| Crystal | Space group | System | Method | Remark | Result |
|---|---|---|---|---|---|
| monoclinic LiCrP₂S₆ | C2/c, #15 | - | r2SCAN+rVV10 | - | hole effective mass at 17° from [101̄] 2.9 m_e; hole effective mass along [010] 6.8 m_e; hole effective mass at 13° from [101] 8.1 m_e |
| monoclinic ScGa₃N₄ | Cm, #8 | holes | HSE06 with spin–orbit coupling | - | (S²σ/τ)_max at T = 300 K 22 ×10¹⁰ W/(m K² s); (S²σ/τ)_max at T = 600 K 44 ×10¹⁰ W/(m K² s); (S²σ/τ)_max at T = 900 K 54 ×10¹⁰ W/(m K² s) |
| h-BN | P63/mmc | Mg on B's site next to a vacancy of N | PBE0 | - | complex binding energy for Mg(B)⁰ + Vac(N)⁺ ⇌ (Mg(B)–Vac(N))⁺ (positive = bound) 3.71 eV; complex binding energy for Mg(B)⁻ + Vac(N)⁺ ⇌ (Mg(B)–Vac(N))⁰ (positive = bound) 4.75 eV; complex binding energy for Mg(B)⁻ + Vac(N)⁰ ⇌ (Mg(B)–Vac(N))⁻ (positive = bound) 3.77 eV; complex binding energy for Mg(B)⁻ + Vac(N)⁻ ⇌ (Mg(B)–Vac(N))²⁻ (positive = bound) 2.62 eV |
| trigonal Na₃Bi₂Cl₉ | P321, #150 | - | r2SCAN shifted to the HSE06 gap with spin–orbit coupling | - | ordinary-ray index of refraction at a wavelength of 589 nm 1.96; refractive index along the c axis at 589 nm 2.01 |
| Ga5P3Sb2 | R3m | - | GGA-PBEsol | - | single-crystal elastic constant C44 34.76 GPa; Voigt-Reuss-Hill Poisson ratio ν_VRH 0.261; Vickers hardness (empirical model) 5.711 GPa; polycrystalline longitudinal sound velocity 4.893 km/s; S-wave velocity of the polycrystalline material 2.785 km/s; Debye temperature from elastic constants 322.6 K |
| HfSeS | P3m1 | - | r2SCAN with spin–orbit coupling | The undoped crystal's own electrons and holes change the coefficient by 10 μV/K or more up to 10¹⁸ per cm³ at 900 K, and the second set's often at heavier doping and lower temperature too. Those values hang on the gap, and on giving electrons and holes the same relaxation time. r2SCAN usually makes a gap too narrow. HSE06 gives these bands a gap of 1.28 eV | intrinsic carrier concentration n_i at T = 600 K 1.8e+16 per cm³; intrinsic carrier concentration n_i at T = 900 K 7.2e+17 per cm³ |
| tetragonal SrMg₂AuGa | I4mm, #107 | - | r²SCAN | - | N(E_F) including spin-orbit coupling 0.61 per eV per atom |
| Rb2Pu2ZrSe6 | C2/m | - | r2SCAN+rVV10 | - | Rb-site V_zz -4.45 ×10²¹ V/m²; quadrupole asymmetry parameter for rubidium 0.17; size of the Rb NMR quadrupolar coupling C_Q 14.4 MHz; position of the highest-frequency peak in the rubidium NQR spectrum 7.22 MHz; Zr-site V_zz 0.77 ×10²¹ V/m²; quadrupole asymmetry parameter for zirconium 0.35 |